{"compound": "Cl", "space_group": "Cmce, orthorhombic", "method": "HSE06", "volume of the unit cell [Å³]": 292.4, "number of atoms in the cell": 8}
{"compound": "La₂EuS₄", "space_group": "I-42d, tetragonal", "method": "r²SCAN", "cell volume (Z = 4) [Å³]": 671.2, "volume per atom [Å³]": 23.97}
{"compound": "Ir₅Rh₃", "space_group": "P4/mmm, tetragonal", "method": "r²SCAN", "cell volume (8 atoms) [Å³]": 112.2}
{"compound": "MgTiCdGa", "space_group": "Pmmm, orthorhombic", "method": "r²SCAN", "unit cell volume [Å³]": 70.86, "number of atoms in the cell": 4, "volume per atom [Å³]": 17.72}